Computed values

According to SevenNet-l3i5 (machine-learned potential), SrPbNbTiO6 (I-4) has a unit cell volume of 261.5 Å³, a number of formula units Z of 2 and a volume per atom of 13.08 Å³.